DFT results

| compound | space group | case | method | result |
|---|---|---|---|---|
| Ga6Se5S | P3m1 | uniaxial strain ∥ [1-100]: +2.4% | HSE06+D3(BJ) | lowest optical phonon at the zone centre (negative if imaginary) 18.67 cm⁻¹ |
| Ce3S4 | I-43d | (110) slab, Ce-terminated, with S beneath and, on the other side, S-terminated, with Ce beneath | r2SCAN | mean surface energy 0.84 J/m²; mean tensile surface stress averaged over directions 0.1 N/m |
| BaZr2F10 | C2/c | (010) slab, terminated by 2 F, with BaF2 beneath, from the bulk band edges | HSE06 | surface electron affinity 2.0 eV |
| Sc4RuAl3 | P4/mmm | - | r2SCAN | permittivity at 633 nm (ε1) 2.2; permittivity at 633 nm (ε2) 28 |
| AgAuSb4 | P2_1/c | - | r2SCAN+rVV10 | absorption of a small sphere in water (400 to 700 nm) 10 μm²/μm³; absorption of a small sphere in water (700 to 1350 nm) 3.5 μm²/μm³ |
| La2InSn9 | P4/mmm | - | r2SCAN | permittivity at 633 nm (ε1) -25; permittivity at 633 nm (ε2) 24 |
| MgHfF6 | Fm-3m | - | PET-MAD-S 1.6+D3(BJ) (machine-learned potential) | lowest optical phonon at the zone centre (negative if imaginary) 14.14 cm⁻¹ |
| Ag2Ru3Te7 | Pmn2_1 | - | r2SCAN | volume 23 Å³/atom |
| PdPtAgZn | I4/mmm | - | LDA | volume 14 Å³/atom |
| Au7Sn | Fm-3m | - | r2SCAN+SOC | computed band gap 0.0 eV |
| MgCd4S5 | I-4 | S vacancy (VS), 2c site (0, 0.5, 0.25), most favorable growth conditions for this defect | r2SCAN+rVV10 with HSE06 band edges | formation energy with Fermi level in mid gap 1.35 eV |
| NbW7 | P4/mmm | - | r2SCAN | permittivity at 633 nm (ε2) 26 |
| BeZnSi2SbP3 | P1 | - | LC-ωPBE | energy of mixing from BeZnSi2P4 and BeZnSi2Sb4 in the I-4 structure 51.81 meV/atom |
| RbNa2PuI6 | R3 | - | r2SCAN+rVV10 | energy above hull 44 meV/atom; cohesive energy 3.02 eV/atom; density 4.48 g/cm³; formation energy with spin-orbit coupling -1.447 eV/atom |
| W2ZnO4 | Fd-3m | - | HSE06 | lowest optical phonon at the zone centre (negative if imaginary) -523.9 cm⁻¹ |
| YTiRuO6 | P-31c | double counting: following, bands: pbesol, kelvin: 600 | PBEsol+DMFT at 600 K, paramagnetic | gap of the paramagnet by DMFT 1.3 eV; paramagnet's largest lasting local moment along one axis by DMFT 2.39 μB; largest instantaneous local moment along one axis by DMFT 2.70 μB |